## Sn3S5 in No. 160
HSE06 with spin-orbit coupling results
spin splitting at the conduction edge in HSE06: 1 meV
band gap with spin-orbit coupling in HSE06: 1.08 eV
spin splitting at the valence edge in HSE06: 6 meV
linear coefficient of the conduction edge's spin splitting in HSE06: 0.02 eV Å
excess of the least direct gap over the band gap with spin-orbit coupling in HSE06: 0.93 eV
valley splitting of the valence edge in HSE06: 6 meV